{"compound": "BSe", "system": "sheet, two layers, parallel, Se over Se", "method": "rVV10", "electron affinity (EA) [eV]": 3.3}
{"compound": "Sc2Te3", "space_group": "C2/m", "system": "(010) surface, 18.2 Å film", "method": "DFT-LDA", "surface electron affinity (EA) [eV]": 4.6}
{"compound": "(11-20)-oriented RbCrF6 surface", "space_group": "R-3, No. 148", "system": "7.5 Å film", "method": "BLYP", "surface electron affinity (EA) [eV]": 6.9}
{"compound": "Zn(NO3)2·2H2O", "space_group": "P21/c", "system": "(100) surface, ending in O over H, from the bulk band edges", "method": "hybrid DFT (HSE06)", "surface electron affinity (EA) [eV]": 3.6}
{"compound": "K2Na3SiP3", "space_group": "Pnma", "system": "(101) surface, ending in Na over P, from the bulk band edges", "method": "r2SCAN+rVV10", "surface electron affinity (EA) [eV]": 2.0}
{"compound": "BaPdWO6", "space_group": "P312", "system": "(11-22) surface, ending in O over 2 O, from the bulk band edges", "method": "hybrid DFT (HSE06)", "surface electron affinity (EA) [eV]": 4.3}
{"compound": "(010)-oriented HgZn3S4 surface", "space_group": "Pmn21, No. 31", "system": "top layer HgZnS, then S, from the bulk band edges", "method": "DFT (r2SCAN)", "surface electron affinity (EA) [eV]": 4.4}
{"compound": "(11-20)-oriented CaHgO2 surface", "space_group": "R-3m, No. 166", "system": "7.1 Å film", "method": "HSE12", "surface electron affinity (EA) [eV]": 1.8}
{"compound": "LiSnBr3", "space_group": "Cmc21", "system": "sheet, 2 layers", "method": "HSE12", "surface electron affinity (EA) [eV]": 3.2}
{"compound": "Pr(HF)(BF4)2F", "space_group": "P21/m", "system": "(001) surface, ending in 2 F (out of HF3) over B, F, F, HF (out of HF3) and F, from the bulk band edges", "method": "hybrid DFT (HSE06)", "remark": "4f levels left out", "surface electron affinity (EA) [eV]": 3.4}
{"compound": "Bi2NiGaO6", "space_group": "R3", "system": "(0001) surface, ending in Bi over 3 O, from the bulk band edges", "method": "DFT (r2SCAN)", "surface electron affinity (EA) [eV]": 4.0}
{"compound": "(001)-oriented LaYTe3 surface", "space_group": "Cmcm, No. 63", "system": "top layer half a layer of LaTe, then Te, from the bulk band edges", "method": "r2SCAN+rVV10", "surface electron affinity (EA) [eV]": 4.3}
{"compound": "(110)-oriented GaAl4N5 surface", "space_group": "I4/m, No. 87", "system": "18.3 Å film", "method": "DFT (r2SCAN)", "surface electron affinity (EA) [eV]": 2.4}
{"compound": "merwinite (tricalcium magnesium disilicate)", "system": "(100) face, top layer O (out of CaO2), then CaO (out of CaO2) and Si, from the bulk band edges", "method": "DFT (r2SCAN)", "surface electron affinity (EA) [eV]": 1.8}
{"compound": "(100)-oriented Ba4Hf3TiO12 surface", "space_group": "Amm2, No. 38", "system": "top layer BaO, then HfO2, BaO, HfO2, BaO and HfO2, from the bulk band edges", "method": "DFT (r2SCAN)", "surface electron affinity (EA) [eV]": 0.5}
{"compound": "Rb2Mo3O9(SeO3)", "space_group": "P63", "system": "(0001) surface, ending in Se over RbO3, from the bulk band edges", "method": "DFT (r2SCAN)", "surface electron affinity (EA) [eV]": 3.2}
{"compound": "(110)-oriented V2Cr2GaSe8 surface", "space_group": "Imm2, No. 44", "system": "15.1 Å film", "method": "DFT (r2SCAN)", "surface electron affinity (EA) [eV]": 5.1}
{"compound": "NaNbO2F2", "space_group": "P21/c", "system": "(001) surface, ending in O over NaF, from the bulk band edges", "method": "DFT (r2SCAN)", "surface electron affinity (EA) [eV]": 4.3}
{"compound": "(013)-oriented Mg6Sn2Ge surface", "space_group": "Immm, No. 71", "system": "top layer Mg, then 2 Mg, from the bulk band edges", "method": "DFT (r2SCAN)", "surface electron affinity (EA) [eV]": 2.9}
{"compound": "(010)-oriented BaCu2SnSeS3 surface", "space_group": "P1, No. 1", "system": "top layer half a layer of Ba, then Se, from the bulk band edges", "method": "hybrid DFT (HSE06)", "surface electron affinity (EA) [eV]": 2.1}
{"compound": "Cs2CaCdI6", "system": "thin (10-10)-oriented layer, about 7 Å thick, with Br for the outermost I", "method": "hybrid DFT (HSE06)", "electron affinity (EA) [eV]": 2.2}
{"compound": "(001)-oriented Cs2RbCo(CN)6 surface", "space_group": "P21/c, No. 14", "system": "top layer half a layer of Cs2N2, then C, from the bulk band edges", "method": "hybrid DFT (HSE06)", "surface electron affinity (EA) [eV]": 0.7}
{"compound": "(001)-oriented La2CuScTe5 surface", "space_group": "Cmc21, No. 36", "system": "top layer half a layer of La, then Te, from the bulk band edges", "method": "r2SCAN+rVV10", "surface electron affinity (EA) [eV]": 3.7}
{"compound": "(100)-oriented La3AlCrS7 surface", "space_group": "P21, No. 4", "system": "top layer La, then LaS2, from the bulk band edges", "method": "DFT (r2SCAN)", "surface electron affinity (EA) [eV]": 2.3}
{"compound": "(11-20)-oriented Ba3AgUS6 surface", "space_group": "R-3c, No. 167", "system": "top layer 2 Ba, then 2 S, from the bulk band edges", "method": "r2SCAN+rVV10", "surface electron affinity (EA) [eV]": 2.3}
{"compound": "(010)-oriented Ca2Mg2As3 surface", "space_group": "C2/m, No. 12", "system": "top layer Ca2Mg2As3, then Ca2Mg2As3, from the bulk band edges", "method": "hybrid DFT (HSE06)", "surface electron affinity (EA) [eV]": 3.2}
{"compound": "(10-10)-oriented LaFeN2 surface", "space_group": "P3121, No. 152", "system": "top layer N, then La, from the bulk band edges", "method": "DFT (r2SCAN)", "surface electron affinity (EA) [eV]": 2.2}
{"compound": "(100)-oriented Ba2MgP2 surface", "space_group": "Cmc21, No. 36", "system": "4.4 Å film", "method": "BEEF-vdW", "surface electron affinity (EA) [eV]": 2.0}
{"compound": "(100)-oriented tetragonal spinel manganese orthotitanate surface", "system": "top layer half a layer of O, then 2 Mn, from the bulk band edges", "method": "r2SCAN+U", "surface electron affinity (EA) [eV]": 2.4}
{"compound": "CaMnSn", "space_group": "P4/nmm", "system": "(101) surface, ending in Ca over Mn, from the bulk band edges", "method": "DFT (r2SCAN)", "surface electron affinity (EA) [eV]": 2.2}
{"compound": "RbFeP2O7", "space_group": "P21/c", "system": "(010) surface, ending in half a plane of O over O, O, O, FePO, P, Rb, O, O, O, O, Rb, P, FePO, O, O, O and 2 O, from the bulk band edges", "method": "hybrid DFT (HSE06)", "surface electron affinity (EA) [eV]": 4.8}
{"compound": "Sr2Ni(SeO3)3", "space_group": "P-1", "system": "(010) surface, ending in O over SrSe, from the bulk band edges", "method": "hybrid DFT (HSE06)", "surface electron affinity (EA) [eV]": 1.3}